DFT results

When V(As) in LaZn3As3 (Pnma) (4c site (0.14, 0.25, 0.57)) is calculated with DD-RSH-CAM (remark: further charges may be stable), the (+1/0) level relative to the valence band maximum is 0.32 eV and the (+1/0) level's depth below the conduction band minimum is 0.00 eV.

We ran r2SCAN with HSE06 band edges on Sn(Bi) in monoclinic Bi4Ti3O12 (2a (0.45, 0.25, 0.74)) and found that its (+1/−1) level relative to the valence band maximum is 2.43 eV and its (+1/−1) level's depth below the conduction band minimum is 1.40 eV.

We ran DFT-r2SCAN on Sc on Al's site in amorphous Al2O3 (mean over sites) (remark: the same calculation in HSE06 failed its lab check; a learned potential made the glass) and found that its (+1/0) level relative to the valence band maximum is -0.11 eV and its (0/−1) level relative to the valence band maximum is 4.69 eV.

We ran DFT-HSE06 on Zr(Y) in Y(SeO3)F (P21/m) and found that its (+1/0) level relative to the valence band maximum is 3.73 eV, its (+1/0) level's depth below the conduction band minimum is 1.76 eV, its (0/−1) level relative to the valence band maximum is 3.74 eV and its (0/−1) level's depth below the conduction band minimum is 1.76 eV.

We ran DFT-HSE06 on Zr(Y) in fergusonite YNbO4 (C2/c) (remark: further charges may be stable) and found that its (+1/0) level relative to the valence band maximum is 4.31 eV and its (+1/0) level's depth below the conduction band minimum is 0.93 eV.

We ran DD-RSH-CAM on a vanadium atom occupying a Li lattice site in LiInMo3O8 (P3m1) (remark: further charges may be stable) and found that its (+2/+1) level relative to the valence band maximum is 1.93 eV and its (+1/0) level relative to the valence band maximum is 2.62 eV.

When V(Ti) in Bi6Ti3TeO18 (P1) (1a (0.36, 0.04, 0.78)) is calculated with r2SCAN with HSE06 band edges, the (+1/0) level relative to the valence band maximum is 0.87 eV, the (+1/0) level's depth below the conduction band minimum is 2.88 eV, the (0/−1) level relative to the valence band maximum is 1.43 eV, the (0/−1) level's depth below the conduction band minimum is 2.32 eV, the (−1/−2) level relative to the valence band maximum is 1.49 eV and the (−1/−2) level's depth below the conduction band minimum is 2.26 eV.

When B(Si) in SrMgSi (Pnma) is calculated with r2SCAN with HSE06 band edges, the (0/−1) level relative to the valence band maximum is 0.01 eV and the (0/−1) level's depth below the conduction band minimum is 0.35 eV.

When interstitial Si in akimotoite (MgSiO3) (R-3) is calculated with DFT-HSE06, the (+1/0) level relative to the valence band maximum is 6.15 eV, the (+1/0) level's depth below the conduction band minimum is 1.98 eV, the (0/−2) level relative to the valence band maximum is 6.98 eV and the (0/−2) level's depth below the conduction band minimum is 1.15 eV.

We ran r2SCAN+rVV10 with HSE06 band edges on N vacancy in C12H12CdCl2N2O2 (P-1) and found that its (+1/0) level relative to the valence band maximum is 1.81 eV and its (+1/0) level's depth below the conduction band minimum is 1.84 eV.

We ran r2SCAN+rVV10 with HSE06 band edges on Sb vacancy in Ba2MgBiSb (Cmc21) (remark: further charges may be stable) and found that its (+2/+1) level relative to the valence band maximum is 0.55 eV, its (+2/+1) level's depth below the conduction band minimum is 0.64 eV, its (+1/0) level relative to the valence band maximum is 1.18 eV and its (+1/0) level's depth below the conduction band minimum is 0.02 eV.

We ran DFT-HSE06 on N on O's site in Ba4Hf3O10 (I4/mmm) (site 4c at 0 0.5 0) and found that its (+1/0) level relative to the valence band maximum is 1.45 eV, its (+1/0) level's depth below the conduction band minimum is 3.74 eV, its (0/−1) level relative to the valence band maximum is 2.03 eV and its (0/−1) level's depth below the conduction band minimum is 3.16 eV.